Calculated properties

According to r2SCAN, a self-trapped electron in monoclinic Bi<sub>2</sub>Si<sub>2</sub>O<sub>7</sub> [C2/m] has an E<sub>c</sub> − E<sub>t</sub> of 2.34 eV and a lattice distortion energy of 1.84 eV.